First-principles data

DFT (r2SCAN) gives Y2Cu2Sb in P4/mbm a conventional cell volume (Z = 2) of 211.0 Å³. hybrid DFT (HSE06) gives Ir2CdGa in Fm-3m a unit cell volume (Z = 4) of 242.9 Å³.